## MoPd2 (space group Immm)
r²SCAN results
unit-cell volume (6 atoms): 88.81 Å³

## Rb₂KScF₆ (space group R3, rhombohedral)
r²SCAN results
conventional cell volume (hexagonal axes): 570.0 Å³
number of formula units Z: 3
volume per atom: 19.00 Å³

## SrCa (space group Pm3̄m, cubic)
GGA-PBE results
conventional cell volume: 95.62 Å³
number of atoms in the cell: 2
volume per atom: 47.81 Å³

## Sn₂Cd₂SeTe₃ (space group Pm, monoclinic)
r²SCAN results
unit cell volume (8 atoms): 271.9 Å³

## HfZrNi2Al2 (space group Amm2)
PET-OMat-S (machine-learned potential) results
volume of the unit cell: 569.3 Å³
number of formula units Z: 6

## Mo (space group Im-3m)
DFT-LDA results
cell volume V (2 atoms): 30.28 Å³

## Na₂Li₂SeS (space group P4mm, tetragonal)
r²SCAN results
cell volume (6 atoms): 112.0 Å³
volume per atom: 18.67 Å³

## BeMgSe₂ (space group I4̄2d, tetragonal)
DFT-LDA results
volume of the conventional unit cell: 327.2 Å³
number of atoms in the cell: 16
volume per atom: 20.45 Å³

## NaYO₂ (space group C2/m, monoclinic)
r²SCAN results
cell volume V: 325.4 Å³
number of formula units Z: 6

## MgAg₂Sn (space group P4/mmm, tetragonal)
rSCAN results
unit-cell volume (Z = 1): 77.54 Å³
volume per atom: 19.39 Å³

## HgSbO₂I (space group P2₁/m, monoclinic)
DFT-LDA results
conventional cell volume: 212.4 Å³
number of atoms in the cell: 10

## AuReN₂ (space group R3̄m, rhombohedral)
r²SCAN results
unit cell volume (hexagonal axes): 142.3 Å³
number of formula units Z: 3